Simulation summary

Calculations on SrPdZrS3 (space group P2_1/m) with r2SCAN yield a conventional cell volume (Z = 2) of 253.1 Å³.
With PBEsol, we obtain for Pt7In (space group Fm-3m) a conventional cell volume (Z = 4) of 494.6 Å³.
With r2SCAN, we obtain for CaAlBr6 (space group Fm-3m) a unit-cell volume (Z = 4) of 1216 Å³ and a volume per atom of 38.00 Å³.
Calculations on KAuCl4 (space group P21/c) with optB88-vdW yield a cell volume (Z = 4) of 657.7 Å³.
With optB88-vdW, we obtain for SnTe (space group P63/mmc) a volume of the conventional unit cell (4 atoms) of 139.8 Å³.
Calculations on MgZnHgTe3 (space group C222) with PBEsol yield a volume of the unit cell of 763.1 Å³, a number of formula units Z of 4 and a volume per atom of 31.79 Å³.
Calculations on ordered Rb1.5K0.5ZnSn (space group Pm) with r2SCAN yield a volume of the unit cell of 307.9 Å³ and a number of atoms in the cell of 8.
Calculations on Sc4RuNi2Zn (space group R-3m) with HSE06 yield a unit cell volume (hexagonal axes) of 399.2 Å³ and a number of atoms in the cell of 24.
Calculations on ThMn12-type LaFe12 with r2SCAN yield a unit-cell volume (26 atoms) of 355.9 Å³ and a volume per atom of 13.69 Å³.
With PBEsol, we obtain for nickeline (NiAs) (space group P63/mmc) a unit-cell volume of 56.75 Å³, a number of atoms in the cell of 4 and a volume per atom of 14.19 Å³.
Calculations on Ba2ZrTiO6 (space group Amm2) with r2SCAN yield a unit-cell volume of 281.6 Å³ and a number of formula units Z of 2.
With PBEsol, we obtain for RhCu2 (space group Fd-3m) a cell volume V (Z = 8) of 290.6 Å³.
Calculations on wurtzite BP (space group P63mc) with r2SCAN yield a unit cell volume of 46.64 Å³, a number of formula units Z of 2 and a volume per atom of 11.66 Å³.
With r2SCAN+U, we obtain for ilmenite-type LiTaO3 a unit cell volume (hexagonal axes) of 335.1 Å³, a number of atoms in the cell of 30 and a volume per atom of 11.17 Å³.
With r2SCAN, we obtain for Ba3YN3 (space group P6_3/mmc) a unit-cell volume of 382.5 Å³, a number of formula units Z of 2 and a volume per atom of 27.32 Å³.
Calculations on Ti4RuCu3 (space group P4mm) with HSE06 yield a unit cell volume of 115.7 Å³, a number of atoms in the cell of 8 and a volume per atom of 14.46 Å³.